Computed values

Task: estimate the DFT (r2SCAN) result for NdCd in Pm-3m.
Answer: E_above_hull 0.0 meV per atom, N(EF) 0.92 per eV per atom, unrenormalised electronic heat capacity coefficient 4.34 mJ/(mol K²), theoretical density 7.52 g/cm3 and net moment of the non-4f electrons 0.51 μB per formula unit